DFT results

[r²SCAN] AgMnIO6 (P312, #149): energy above hull = 8 meV/atom, cohesive energy = 3.55 eV/atom, density = 5.64 g/cm³, formation energy with spin-orbit coupling = -0.831 eV/atom
[SevenNet-0 (machine-learned potential)] Cs2Hg2Br2I3Cl (Pm), +1.6% uniaxial strain along [001], other dimensions held (remark: doubtful: it relaxed to a cell whose proportions differ from the given one's by over 8%): energy relative to the unstrained cell = 2.460 meV/atom, uniaxial stress, positive in tension = -0.054 GPa
[r²SCAN] Ca3Ag4Sn4 (Immm): mean Bader basin volume (Ca) = 14.8 Å³, mean Bader basin volume (Ag) = 24.6 Å³, mean Bader basin volume (Sn) = 30.7 Å³
[r²SCAN] LaB2O4Cl (P-1, #2), at 300 K: median free path (heat carriers) = 6.0 nm, median speed (heat carriers) = 3.4 km/s, median lifetime (heat carriers) = 1.9 ps
[r2SCAN+rVV10] RbCuHfTe2Se (Cmcm, #63): energy above hull = 8 meV/atom, cohesive energy = 4.25 eV/atom, density = 6.61 g/cm³, formation energy with spin-orbit coupling = -1.021 eV/atom
[HSE] Sr2MgAs2 (Cmc21), Se on As's site, site 4a at 0 0.44 0.8 (remark: further charges may be stable): transition level above valence band (+1/0) = 1.82 eV, transition level below conduction band (+1/0) = 0.03 eV
[r2SCAN+U] Na3PuI6 (C2, #5): energy above hull = 3 meV/atom, density = 4.44 g/cm³
[r²SCAN] CoHf3Se6 (R-3, #148): shear modulus = 41.0 GPa, Young's modulus = 100 GPa, Poisson ratio = 0.22, density = 8.03 g/cm³, hydrostatic bulk modulus = 58.8 GPa, universal anisotropy index = 0.41
[r2SCAN+U] Na2CoGeO4 (Pc): elastic constant (C44) = 38.8 GPa, elastic constant (C55) = 39.3 GPa, elastic constant (C66) = 20.0 GPa, elastic constant (C15) = 1.2 GPa, elastic constant (C25) = 1.6 GPa, elastic constant (C35) = -0.9 GPa
[r2SCAN+U] rhodium vanadate (P4_3, #78): volume = 10 Å³/atom
[r²SCAN] dihafnium nitride (I4_1/amd, #141): elastic constant (C11) = 336 GPa, elastic constant (C12) = 161 GPa, elastic constant (C13) = 110 GPa, elastic constant (C33) = 297 GPa, elastic constant (C44) = 113 GPa, elastic constant (C66) = 77.3 GPa
[PET-OMAD-S (machine-learned potential)] CuInGa4S8 (P-42m, #111): volume = 21 Å³/atom
[r2SCAN with HSE06's shift] melt-quenched amorphous Ge0.11Te0.71Se0.18 (remark: a learned potential made the glass; this method failed a lab check: Tauc gap, between like materials): computed Tauc gap = 0.688 eV
[r2SCAN+SOC] Fr2ZnF5 (P4/mmm, #123), -1% uniaxial strain along [110]: volume = 23 Å³/atom
[r²SCAN] Na3SnSi3O9F (C2/m, #12): computed least direct gap = 4.99 eV, computed band gap with spin-orbit coupling = 4.85 eV
[r2SCAN+U] BaMn2O(PO4)2 (C2, #5): share of the positive part of the expansion at 300 K that modes with a negative Grüneisen parameter cancel, by r2SCAN+U = 12 %, mean linear thermal expansion at 300 K in the full quasi-harmonic approximation by r2SCAN+U = 6.2 10⁻⁶/K, thermoelastic relaxation strength at 300 K by r2SCAN+U = 2.64 parts per thousand
[r²SCAN] Ca4RuIr3Ga2Si2 (Fmm2, #42): volume = 20 Å³/atom
[r²SCAN] Cu3VTe3Se (R3m, #160): distance to the next valence band = 0.13 eV
[HSE] SrTa4O11 (P6322): computed band gap = 5.1 eV
[r²SCAN] stannite copper cadmium germanium sulfide (remark: signs depend on the cell's orientation): Pockels coefficient (r41) = 4.02 pm/V, Pockels coefficient (r63) = 3.27 pm/V
[r²SCAN] Ni7AsP2 (I4/mmm, #139): width of hyperbolic range = 0.04 eV, mean interband ε2 from 800 to 2500 nm = 43
[r²SCAN] Sc3SbSe2 (C2/c, #15): electrons per atom (filled shells, Sc 3d) = 1.9, band centre from the Fermi level (filled shells, Sc 3d) = -3.10 eV, electrons per atom (filled shells, Sb 5s) = 1.6, band centre from the Fermi level (filled shells, Sb 5s) = -10.28 eV, electrons per atom (filled shells, Sb 5p) = 4.1, band centre from the Fermi level (filled shells, Sb 5p) = -3.19 eV
[r²SCAN] V4W5Mo2 (C2/m, #12): bulk modulus = 267 GPa
[LDA] MgRuGa(110) surface (I4mm, #107), 9.0 Å film: work function = 4.5 eV
[r2SCAN with HSE06 band edges] beta-lithium phosphate (Pmn2_1, #31), N replacing O, site 4b at 0.21 0.69 0.4: transition level above valence band (+1/0) = 1.51 eV, transition level below conduction band (+1/0) = 6.50 eV, transition level above valence band (0/-1) = 3.51 eV, transition level below conduction band (0/-1) = 4.50 eV
[r2SCAN+rVV10] SbAs2 (C2/m, #12) (remark: metallic, and in good metals electrons carry most of the heat): bulk over shear modulus = 1.73, longitudinal sound speed = 3.44 km/s, transverse sound speed = 1.97 km/s, mean sound speed = 2.19 km/s, Debye temperature = 223 K, minimum lattice thermal conductivity = 0.48 W/(m K)
[r2SCAN+U] Ni2O(PO4) (Pnma, #62): mean Bader charge (Ni) = 1.46 e, mean Bader charge (P) = 3.89 e, mean Bader charge (O) = -1.36 e
[r2SCAN+rVV10] AuSn4P2 (C2/m, #12) (remark: metallic, and in good metals electrons carry most of the heat): bulk over shear modulus = 2.61, longitudinal sound speed = 3.59 km/s, transverse sound speed = 1.81 km/s, mean sound speed = 2.03 km/s, Debye temperature = 208 K, minimum lattice thermal conductivity = 0.48 W/(m K)
[r²SCAN] CaY2Rh2 (P4/mbm, #127): interband ε2 (0.5 eV) = 57, interband ε2 (0.75 eV) = 49, interband ε2 (1 eV) = 39, interband ε2 (1.25 eV) = 29, interband ε2 (1.5 eV) = 21, interband ε2 (2 eV) = 17
[r²SCAN] ZrTi2Fe (P4/mmm, #123): interband ε2 (3 eV) = 18, interband ε2 (5 eV) = 7.6
[r2SCAN+rVV10] La3SnO (C2/m, #12): field gradient Vzz (Sn) = 6.24 ×10²¹ V/m², field gradient's asymmetry (Sn) = 0.62, field gradient Vzz (O) = -0.95 ×10²¹ V/m², field gradient's asymmetry (O) = 0.79, quadrupole coupling size (O) = 0.590 MHz, highest NQR line (O) = 0.162 MHz
[r2SCAN+rVV10] Cs3Ce2AcSe6 (C2/m, #12): mean Bader charge (Cs) = 0.78 e, mean Bader charge (Ce) = 1.83 e, mean Bader charge (Ac) = 2.00 e, mean Bader charge (Se) = -1.33 e